Simulation summary

We ran full matrix elements in PBEsol, on HSE06's bands on hexagonal SrZnOTe [No. 186] (carriers: holes) and found that its μh from full matrix elements is 57 cm² V⁻¹ s⁻¹.